{"compound": "As16S17(1 0 -1) surface", "space_group": "P2, monoclinic", "method": "r2SCAN+rVV10", "surface energy [J/m2]": 0.16}
{"compound": "BaAuZn3", "space_group": "I4mm, tetragonal", "method": "r2SCAN", "shear modulus [GPa]": 11.7, "Young's modulus [GPa]": 32.8, "Poisson ratio": 0.40, "density [g/cm³]": 7.94, "hydrostatic bulk modulus [GPa]": 56.2, "universal anisotropy index": 4.2}
{"compound": "BaSb2S4", "space_group": "Cmcm, orthorhombic", "method": "HSE06", "computed band gap [eV]": 0.64}
{"compound": "LiSr2Si3", "space_group": "Fddd, orthorhombic", "method": "r2SCAN", "bulk modulus [GPa]": 48}
{"compound": "Tl4ScPu3S8", "space_group": "R-3m, rhombohedral", "method": "r2SCAN+rVV10", "net magnetic moment [μB/atom]": 0.00}
{"compound": "FeSeS", "space_group": "Pmn2_1, orthorhombic", "system": "for T = 300 K", "method": "r2SCAN", "frequency below which heat is carried in 100 nm grains (50%) [cm-1]": 139, "frequency below which heat is carried in 100 nm grains (90%) [cm-1]": 256}
{"compound": "BiInTe2", "space_group": "R3m", "method": "r2SCAN+rVV10", "rms displacement along one axis at 0 K (Bi) [Å]": 0.039, "rms displacement along one axis at 0 K (In) [Å]": 0.053, "rms displacement along one axis at 0 K (Te) [Å]": 0.042}
{"compound": "LiErW2O8", "space_group": "P2/c, monoclinic", "method": "r2SCAN", "electron density of states mass [m_e]": 5.3, "effective density of conduction states at 300 K [per cm³]": 3.1e+20, "distance to the next conduction band [eV]": 0.00, "hole mass [m_e]": 3.5, "hole density of states mass [m_e]": 4.2, "effective density of valence states at 300 K [per cm³]": 2.2e+20}
{"compound": "Y2NiSn3", "space_group": "Cm, monoclinic", "method": "r2SCAN", "absorption of a small sphere in water (400 to 700 nm) [μm²/μm³]": 14, "absorption of a small sphere in water (700 to 1350 nm) [μm²/μm³]": 5.1}
{"compound": "Pd2Cu2Zn3", "space_group": "C2/m", "method": "r2SCAN", "unscreened plasma energy of free electrons [eV]": 7.78, "least unscreened plasma energy over polarisations [eV]": 6.82, "plasmonic quality −ε1/ε2 at 633 nm": 1.3, "sunlight absorbed by an opaque piece [%]": 24, "daylight through a 10 nm film [%]": 39, "width of hyperbolic range [eV]": 0.00}
{"compound": "MgAl2SiN4", "space_group": "I-42m", "system": "Al vacancy", "method": "HSE06", "transition level above valence band (-2/-3) [eV]": 3.06, "transition level below conduction band (-2/-3) [eV]": 1.42}
{"compound": "Sc3Pt2AuIn3", "space_group": "P-62m", "method": "r2SCAN", "reflectance (450 nm) [%]": 46, "reflectance (550 nm) [%]": 58, "reflectance (633 nm) [%]": 60, "reflectance (650 nm) [%]": 59}
{"compound": "CuHg2AlTe4", "space_group": "I-42m, tetragonal", "method": "PBEsol", "bulk modulus [GPa]": 49}
{"compound": "W5AuBi", "space_group": "P4mm, tetragonal", "method": "r2SCAN", "formation energy [eV/atom]": 0.05}
{"compound": "SnSb4O12", "space_group": "I4/mmm, tetragonal", "method": "r2SCAN", "static dielectric constant": 11.9}
{"compound": "AsF3", "space_group": "Pna2_1, orthorhombic", "method": "r2SCAN+rVV10", "nearest neighbours (As–F) [Å]": 1.75}
{"compound": "AgBS2", "space_group": "I-42d, tetragonal", "method": "r2SCAN", "electron mass (in the ab plane) [m_e]": 0.42, "electron mass (along c) [m_e]": 0.33}
{"compound": "Ir2In2B", "space_group": "Immm, orthorhombic", "method": "r2SCAN", "nearest neighbours (Ir–B) [Å]": 2.12, "nearest neighbours (Ir–In) [Å]": 2.83}
{"compound": "CsBiBr4", "space_group": "P2_1/c, monoclinic", "method": "r2SCAN+rVV10", "computed least direct gap [eV]": 1.84, "computed band gap with spin-orbit coupling [eV]": 1.35}
{"compound": "Ta-ended Ta2N(0001) (ε-Fe2N structure)/TiN(001) interface", "method": "r2SCAN+rVV10", "spacing [Å]": 2.03}
{"compound": "Ca3Au8Al3", "space_group": "C2/m, monoclinic", "method": "r2SCAN", "width of hyperbolic range [eV]": 0.00, "mean interband ε2 from 800 to 2500 nm": 51}
{"compound": "zircon-type CaCrO4", "system": "Mn_Ca center", "method": "DD-RSH-CAM", "transition level above valence band (+1/0) [eV]": 2.23, "transition level below conduction band (+1/0) [eV]": 3.33}
{"compound": "ScAgAu2Al2", "space_group": "P-3m1, trigonal", "method": "r2SCAN", "electrons per atom (filled shells, Sc 3d)": 1.9, "band centre from the Fermi level (filled shells, Sc 3d) [eV]": -2.22, "electrons per atom (filled shells, Ag 4d)": 9.8, "band centre from the Fermi level (filled shells, Ag 4d) [eV]": -5.53, "electrons per atom (filled shells, Au 5d)": 9.6, "band centre from the Fermi level (filled shells, Au 5d) [eV]": -5.65}
{"compound": "GeSb2Te4", "space_group": "R3m", "method": "r2SCAN+rVV10", "hole mass (in the ab plane) [m_e]": 0.19, "hole mass (along c) [m_e]": 0.69}
{"compound": "ordered In0.5Al0.5Te", "space_group": "I4/mcm, tetragonal", "system": "electron carriers", "method": "r2SCAN + SOC", "remark": "The undoped crystal's own electrons and holes change the coefficient by 10 μV/K or more up to 10¹⁹ per cm³ at 300 K, up to 10¹⁹ at 600 K and up to 10²⁰ at 900 K, and the second set's often at heavier doping and lower temperature too. Those values, of which some even have their sign reversed, hang on the gap, and on giving electrons and holes the same relaxation time. r2SCAN usually makes a gap too narrow. HSE06 gives these bands a gap of 0.18 eV", "Seebeck coefficient at 600 K (doping 1e+18 per cm³) [μV/K]": 32, "Seebeck coefficient at 600 K (doping 1e+19 per cm³) [μV/K]": -29, "Seebeck coefficient at 600 K (doping 1e+20 per cm³) [μV/K]": -126}
{"compound": "Hf7ZrO16", "space_group": "P-1", "system": "(001) surface, ending in 2 O over 2 Hf, 2 O, 2 O, 2 Hf, 2 O, 2 O and 2 Hf and, on the other side, ending in 2 O over 2 Hf, 2 O, 2 O and HfZr", "method": "r2SCAN", "mean surface energy [J/m²]": 1.60, "filled surface states above valence top [eV]": 0.18, "mean tensile surface stress averaged over directions [N/m]": 1.7}
{"compound": "ZrNb2C3", "space_group": "Immm, orthorhombic", "method": "r2SCAN", "adsorption energy of F by r2SCAN [eV]": -1.46}
{"compound": "rock-salt ThC", "space_group": "Fm-3m", "method": "LAK", "volume [Å³/atom]": 19.8}
{"compound": "Rb2Ti(IO3)6", "space_group": "R-3, rhombohedral", "method": "r2SCAN", "mean electron effective mass [m_e]": 4.10}
{"compound": "MgCdZn2O4", "space_group": "Cmmm", "method": "vdW-DF2", "lowest optical phonon at the zone centre (negative if imaginary) [cm⁻¹]": -108.2}
{"compound": "ordered Hg0.5Cd0.5S", "space_group": "Pmn2_1, orthorhombic", "system": "positive charge carriers (holes)", "method": "r2SCAN + SOC", "remark": "The undoped crystal's own electrons and holes change the coefficient by 10 μV/K or more up to 10¹⁸ per cm³ at 600 K and up to 10¹⁹ at 900 K, and the second set's often at heavier doping and lower temperature too. Those values, of which some even have their sign reversed, hang on the gap, and on giving electrons and holes the same relaxation time. r2SCAN usually makes a gap too narrow. HSE06 gives these bands a gap of 1.25 eV", "Seebeck coefficient at 300 K (doping 1e+18 per cm³) [μV/K]": 510, "Seebeck coefficient at 300 K (doping 1e+19 per cm³) [μV/K]": 318, "Seebeck coefficient at 300 K (doping 1e+20 per cm³) [μV/K]": 160, "Seebeck coefficient at 300 K (doping 1e+21 per cm³) [μV/K]": 61}
{"compound": "InVO4", "space_group": "Cmcm", "system": "interstitial H", "method": "r2SCAN with HSE06 band edges", "unpaired electrons (charge +1)": 0.00, "unpaired electrons (charge 0)": 1}